Simulation summary

Within r2SCAN+rVV10, TeSe$_{3}$O in P1 is found to have a C$_{24}$ of -4.9 GPa, a C$_{25}$ of -1.1 GPa, a C$_{26}$ of -1.4 GPa, a C$_{34}$ of 2.5 GPa, a C$_{35}$ of -1.2 GPa and a C$_{36}$ of -0.1 GPa.
Within DFT-r2SCAN, Y$_{3}$Pd$_{2}$Ga$_{9}$ in Immm is found to have a density ρ of 7.31 g/cm^3.
Cs$_{2}$KV$_{3}$F$_{12}$ in P$\bar{1}$ was studied in r2SCAN+U, where its calculated bandgap energy equals 1.7 eV.
Zr3Au2Al in Fd-3m was studied in DFT-PBEsol, where its enthalpy of formation equals -0.5 eV per atom.
Within r2SCAN+U+rVV10, Cr(HSeO$_{3}$)(SeO$_{3}$)·2H$_{2}$O in Pc is found to have an average Bader volume per Cr atom of 7.6 Å^3, an average Bader volume per H atom of 1.5 Å^3, an average Bader volume per Se atom of 15.7 Å^3 and an average Bader volume per O atom of 15.3 Å^3.
Within r2SCAN with HSE06 band edges, N on Te's site in Cu2CdSiTe2S2 in Fmm2 (in the growth that favours it most) is found to have a formation energy for E$_{F}$ in the middle of the band gap of 2.49 eV.
Within DFT-r2SCAN, Mg$_{5}$Ag$_{4}$Al$_{4}$ in I4/m is found to have a bare plasma frequency ω$_{pl}$ of 5.69 eV, a Fermi-surface rms average of v$_{F}$ of 8.67 ×10⁵ m/s, a λ × ρ$_{0}$ of 14.1 ×10⁻¹⁶ Ω m², a plasma frequency along the direction where it is lowest of 5.20 eV, an ω$_{p}$,max of 6.57 eV and a best-axis ρλ of 11.0 ×10⁻¹⁶ Ω m².
Within DFT-r2SCAN, Ra$_{3}$IrO$_{6}$ in C2/m is found to have an E$_{hull}$ of 0.0 meV per atom, a cohesion energy of 4.97 eV per atom, a density ρ of 8.95 g/cm^3 and a SOC-corrected formation energy of -2.118 eV per atom.
Within r2SCAN+rVV10, InAlSb$_{2}$ in P$\bar{4}$m2 (calculated at 300 K) is found to have a cubic force at classical thermal amplitudes (% of harmonic) of 17, a four-phonon share of heat-carrying phonon scattering in per cent of 17 and a 100 × κ$_{C}$/(κ$_{P}$ + κ$_{C}$) of 0.00.
Within r2SCAN+rVV10, RbTlHgBr$_{4}$ in P2$_{1}$/m is found to have a Rb 4p PDOS per atom integrated over occupied states of 6.0, a mean energy of the filled rubidium 4p states measured from the valence band edge of -9.36 eV, a Tl 6s PDOS per atom integrated over occupied states of 2.0, a mean energy of the filled thallium 6s states measured from the valence band edge of -3.21 eV, a Tl 6p PDOS per atom integrated over occupied states of 0.8 and a Hg 5d PDOS per atom integrated over occupied states of 10.
C$_{19}$H$_{14}$FN$_{3}$O$_{3}$ in P$\bar{1}$ was studied in r2SCAN+rVV10, where its electron effective mass equals 6.80 m0.
Within DFT-r2SCAN, Y$_{3}$Ni$_{4}$Si$_{4}$ in Immm (remark: metallic, and in good metals electrons carry most of the heat) is found to have a ratio of bulk to shear moduli (K/G) of 2.22, a longitudinal sound velocity of 6.04 km s⁻¹, a shear wave velocity of 3.20 km s⁻¹, an average sound speed v$_{avg}$ of 3.58 km s⁻¹, a θ$_{D}$ of 418 K and a minimum phonon thermal conductivity of 1.1 W/(m·K).
The (100) surface of Y3CBi in P4/mbm (10.3 Å film) was studied in DFT (LDA), where its calculated bandgap energy equals 0.0 eV.
Within DFT-PBEsol, Y$_{2}$Sc$_{2}$Se$_{3}$S in Pm (-3% biaxial strain in (001), no Poisson relaxation) is found to have a lowest optical phonon frequency at Γ (imaginary shown as negative) of 98.45 1/cm.
A Schottky pair in LiH (rock-salt) was studied in DFT-HSE06, where its formation energy in the dilute limit (unbound, fully charged defects) equals 1.90 eV.
Within r2SCAN+rVV10, CuC$_{4}$N$_{2}$H$_{4}$Cl$_{2}$ in C2/m is found to have a bandgap pressure coefficient α$_{P}$ of -31.5 meV/GPa, a calculated derivative of the band gap with respect to ln V of 0.70 eV, a calculated rate of change of the minimum vertical gap with the natural logarithm of volume of 0.55 eV, a d(log moment)/d(log volume) of 0.13 and a bulk modulus B of 22.2 GPa.